1. MnScInSe3 (Cmcm, No. 63): r²SCAN+rVV10 average electron effective mass 1.40 m_0
2. ordered Ga0.5Al0.5Se0.5S0.5 (P3m1, No. 156): r²SCAN+rVV10 average electron effective mass 0.52 m_0
3. C13H8AgF3N4O3S2 (P-1, No. 2): r²SCAN+rVV10 average electron effective mass 3.30 m_0
4. Rb3Dy3HfSe8 (R-3m, No. 166): r²SCAN+rVV10 average electron effective mass 0.61 m_0
5. Cs2AuBr (R-3m, No. 166): r2SCAN average electron effective mass 0.44 m_0
6. Rb4AgAuP2 (C2/m, No. 12): r²SCAN+rVV10 average electron effective mass 0.37 m_0
7. Na5TlF6 (C2/m, No. 12): r2SCAN average electron effective mass 0.81 m_0
8. LuCu2O4 (C2/c, No. 15): r2SCAN average electron effective mass 1.20 m_0
9. InPO4 (F-43m): vdW-DF2 average electron effective mass 0.46 m_0
10. Ra3CaO4 (Cmmm, No. 65): optPBE-vdW average electron effective mass 0.54 m_0
11. ZnCN2 (R-3m, No. 166): r2SCAN average electron effective mass 0.68 m_0
12. Cs2HgH2Br6 (C2/m, No. 12): r²SCAN+rVV10 average electron effective mass 0.50 m_0